Simulation summary

PBEsol predicts that tetragonal As2CuGa3Se2 in #115 has a minimum optical phonon frequency ω_min at the Γ point (imaginary modes negative) of 58.23 1/cm, a direction-averaged CLTE at 300 K of 7.469 10⁻⁶/K, a Grüneisen coefficient at a temperature of 300 K of 0.875, a C_p(300 K) of 188.72 J/(mol K) and an entropy at 298.15 K of 277.84 J/(mol K).
r2SCAN gives orthorhombic O2Pb in #62 a constant-volume heat capacity at 50 K of 12.9 J/(mol K), a constant-volume heat capacity at 100 K of 27.9 J/(mol K), a constant-volume heat capacity at 200 K of 50.4 J/(mol K), a constant-volume heat capacity at 298 K of 61.2 J/(mol K), a constant-volume heat capacity at 600 K of 70.8 J/(mol K) and a constant-volume heat capacity at 1000 K of 73.2 J/(mol K). As measured, O2Pb (β, tetragonal, P42/mnm) has a heat capacity of 64.6 J/(mol K) (298 K).
r2SCAN predicts that amorphous Fe71Ni16B13 (remark: a learned potential made the glass) has a vibrational entropy at 300 K of 3.22 k_B per atom and a zero-point energy per atom of 43.6 meV per atom.
PET-OMAD-S (machine-learned potential) predicts that Zr2Si in I4/mcm has an entropy at 298.15 K of 86.76 J/(mol K).